First-principles data

BOS (P1) was studied in r2SCAN with spin–orbit coupling (remark: The undoped crystal's own electrons and holes change the coefficient by 10 μV/K or more up to 10¹⁸ per cm³ at 900 K, and the second set's often at heavier doping and lower temperature too. Those values hang on the gap, and on giving electrons and holes the same relaxation time. r2SCAN usually makes a gap too narrow. HSE06 gives these bands a gap of 2.17 eV), where its thermoelectric power of the undoped crystal at 900 K with density-of-states scattering equals 83 uV/K.
Within DFT-HSE06, Ba2Re2O9 (Pnma) is found to have a theoretical E_g (direct) of 3.74 eV and a theoretical SOC-corrected band gap of 3.72 eV.
Within revPBE, Rb3Sb2Br9 (P-3m1) is found to have a formation energy per atom of -1.2 eV atom⁻¹.
SrAl2Te2Se2 (Cccm) (evaluated at temperature T = 300 K) was studied in r2SCAN+rVV10, where its median group velocity of heat-carrying phonons along the direction of lowest thermal conductivity equals 1.7 km s⁻¹ and its median heat-carrier lifetime in the least thermally conductive direction equals 8.0 ps.
Within DFT-r2SCAN, Zn(H2PO2)2·H2O (P2_1/c) is found to have a hull distance of 39 meV atom⁻¹, a cohesive energy (E_coh) of 3.78 eV atom⁻¹ and a density ρ of 2.47 g/cm³.
Within r2SCAN with spin–orbit coupling, conduction electrons in Li16Ta2ON8 (R-3) is found to have a Seebeck coefficient S at T = 600 K and doping concentration 1e+18 cm⁻³ of -655 uV/K, a Seebeck coefficient S at T = 600 K and doping concentration 1e+19 cm⁻³ of -457 uV/K, a Seebeck coefficient S at T = 600 K and doping concentration 1e+20 cm⁻³ of -262 uV/K and a Seebeck coefficient S at T = 600 K and doping concentration 1e+21 cm⁻³ of -91 uV/K.
cubic Cu3VS4(100) on cubic manganese selenide (100) was studied in r2SCAN+rVV10 with HSE06 band edges, where its VBO (Cu3VS4 − MnSe) equals -0.92 eV and its CBO (Cu3VS4 − MnSe) equals -1.12 eV.
Within DFT-r2SCAN, La2IrGe3 (lanthanum iridium germanide) (Fmmm) is found to have an Im ε_inter at ħω = 3 eV of 13 and an Im ε_inter at ħω = 5 eV of 11.